1. Bi3S6Sc (No. 148): r2SCAN + SOC (remark: The undoped crystal's own electrons and holes change the coefficient by 10 μV/K or more up to 10¹⁸ per cm³ at 900 K, and the second set's often at heavier doping and lower temperature too. Those values hang on the gap, and on giving electrons and holes the same relaxation time. r2SCAN usually makes a gap too narrow. HSE06 gives these bands a gap of 1.78 eV) ratio of electrical conductivity to relaxation time at 900 K without doping 0.0016 ×10¹⁸ per Ω m s
2. germanium selenide (No. 166): r2SCAN + SOC (remark: The undoped crystal's own electrons and holes change the coefficient by 10 μV/K or more up to 10¹⁹ per cm³ at 300 K, up to 10²⁰ at 600 K and up to 10²⁰ at 900 K, and the second set's often at heavier doping and lower temperature too. Those values, of which some even have their sign reversed, hang on the gap, and on giving electrons and holes the same relaxation time. r2SCAN usually makes a gap too narrow. HSE06 gives these bands a gap of 0.23 eV) conductivity-to-relaxation-time ratio (undoped, a direction, 300 K) 0.43 ×10¹⁸ per Ω m s, conductivity-to-relaxation-time ratio (undoped, a direction, 600 K) 3.2 ×10¹⁸ per Ω m s, conductivity-to-relaxation-time ratio (undoped, a direction, 900 K) 7.8 ×10¹⁸ per Ω m s, σcc/τ at zero doping and T = 300 K 0.37 ×10¹⁸ per Ω m s, σcc/τ at zero doping and T = 600 K 2.2 ×10¹⁸ per Ω m s, σcc/τ at zero doping and T = 900 K 4.7 ×10¹⁸ per Ω m s
3. BiLaO2Te (No. 107): HSE06 + SOC ratio of electrical conductivity to relaxation time at 600 K without doping 0.00064 ×10¹⁸ per Ω m s, ratio of electrical conductivity to relaxation time at 900 K without doping 0.029 ×10¹⁸ per Ω m s
4. BaCd2Ge2Li2 (No. 166): r2SCAN + SOC (remark: The undoped crystal's own electrons and holes change the coefficient by 10 μV/K or more up to 10²¹ per cm³ at 300 K, up to 10²¹ at 600 K and up to 10²¹ at 900 K, and the second set's often at heavier doping and lower temperature too. Those values, of which some even have their sign reversed, hang on the overlap, and on giving electrons and holes the same relaxation time. r2SCAN can close a real gap. HSE06 gives these bands no gap) ratio of electrical conductivity to relaxation time at 300 K without doping 140 ×10¹⁸ per Ω m s, ratio of electrical conductivity to relaxation time at 600 K without doping 140 ×10¹⁸ per Ω m s, ratio of electrical conductivity to relaxation time at 900 K without doping 150 ×10¹⁸ per Ω m s
5. silver thioarsenate (No. 31): HSE06 + SOC conductivity-to-relaxation-time ratio (undoped, a direction, 900 K) 0.00047 ×10¹⁸ per Ω m s, relaxation-time-normalized electrical conductivity of the undoped crystal parallel to the b axis at 900 K 0.00039 ×10¹⁸ per Ω m s, σcc/τ at zero doping and T = 900 K 0.00032 ×10¹⁸ per Ω m s
6. Hf2Pd2AlBi (I-42d): r2SCAN + SOC (remark: The undoped crystal's own electrons and holes change the coefficient by 10 μV/K or more up to 10¹⁹ per cm³ at 600 K and up to 10²⁰ at 900 K, and the second set's often at heavier doping and lower temperature too. Those values, of which some even have their sign reversed, hang on the gap, and on giving electrons and holes the same relaxation time. HSE06 gives these bands a gap of 0.56 eV) conductivity-to-relaxation-time ratio (undoped, a direction, 300 K) 0.00056 ×10¹⁸ per Ω m s, conductivity-to-relaxation-time ratio (undoped, a direction, 600 K) 0.13 ×10¹⁸ per Ω m s, conductivity-to-relaxation-time ratio (undoped, a direction, 900 K) 1.0 ×10¹⁸ per Ω m s, σcc/τ at zero doping and T = 300 K 0.00031 ×10¹⁸ per Ω m s, σcc/τ at zero doping and T = 600 K 0.089 ×10¹⁸ per Ω m s, σcc/τ at zero doping and T = 900 K 0.78 ×10¹⁸ per Ω m s
7. Ag2CdSe3SiTe (No. 8): r2SCAN + SOC (remark: The undoped crystal's own electrons and holes change the coefficient by 10 μV/K or more up to 10¹⁸ per cm³ at 600 K and up to 10¹⁹ at 900 K, and the second set's often at heavier doping and lower temperature too. Those values, of which some even have their sign reversed, hang on the gap, and on giving electrons and holes the same relaxation time. r2SCAN usually makes a gap too narrow. HSE06 gives these bands a gap of 1.20 eV) ratio of electrical conductivity to relaxation time at 600 K without doping 0.0076 ×10¹⁸ per Ω m s, ratio of electrical conductivity to relaxation time at 900 K without doping 0.12 ×10¹⁸ per Ω m s
8. Ag6F8Sr (No. 148): r2SCAN + SOC (remark: The undoped crystal's own electrons and holes change the coefficient by 10 μV/K or more up to 10¹⁸ per cm³ at 600 K and up to 10¹⁹ at 900 K, and the second set's often at heavier doping and lower temperature too. Those values, of which some even have their sign reversed, hang on the gap, and on giving electrons and holes the same relaxation time. r2SCAN usually makes a gap too narrow. HSE06 gives these bands a gap of 2.39 eV; The holes are so heavy that they may hop rather than move in bands, which the calculation assumes) ratio of electrical conductivity to relaxation time at 900 K without doping 0.021 ×10¹⁸ per Ω m s